Computed values

According to DFT-r2SCAN, Sc5Cu2Bi (space group No. 140) has a unscreened plasma energy of free electrons of 1.92 eV, a least unscreened plasma energy over polarisations of 1.64 eV, a lowest plasmon of 13.58 eV, a plasmonic quality −ε1/ε2 at 633 nm of 0.11, a sunlight absorbed by an opaque piece of 48 % and a daylight through a 10 nm film of 42 %.
At the DFT-r2SCAN level, Cs2Mg3Zr2S8 (space group No. 2) shows a lowest optical phonon at the zone centre (negative if imaginary) of -41.04 cm⁻¹, a mean electronic relative permittivity of 4.579 and a long-wavelength refractive index (mean over directions) of 2.140.
According to DFT-r2SCAN, Mg3B7O13F (space group No. 161) has a largest Pockels coefficient of 1.19 pm/V, a largest n3r of 4.74 pm/V and a largest n3r over the permittivity along the field of 0.86 pm/V.
According to r2SCAN shifted to the HSE06 gap, K2PdPtO4 (space group Amm2) has an onset of direct absorption at 10 per μm of 1.79 eV and an efficiency of an ideal solar cell 0.5 μm thick by direct absorption of 28.3 %.
According to r2SCAN+rVV10, an YNiSb (110)/rhombohedral LaAlO3 (10-14) stack has a work of separation of 1.05 J/m², a shortest distance across of 1.97 Å and an interface dipole of 0.483 eV.
According to DD-r2SCANH with spin-orbit coupling, Zn3In2F8 (space group No. 166) has an excess of the least direct gap over the band gap by DD-r2SCANH of 0.59 eV.
At the DFT-r2SCAN level, AgZn2AlTe4 (space group No. 121) shows a rms displacement along one axis (Al, 0 K) of 5.4 pm, a rms displacement along one axis (Al, 300 K) of 11.0 pm, a rms displacement along one axis (Zn, 0 K) of 5.1 pm, a rms displacement along one axis (Zn, 300 K) of 12.8 pm, a rms displacement along one axis (Ag, 0 K) of 5.0 pm and a rms displacement along one axis (Ag, 300 K) of 15.1 pm.
At the HSE06+SOC level, GaAs/Al0.625Ga0.375As0.375P0.625 on GaAs(001) shows an electron barrier from the first layer into the second of 0.014 eV, a hole barrier from the first layer into the second of 0.545 eV, a calculated first layer's gap of 1.304 eV and a calculated second layer's gap of 1.864 eV.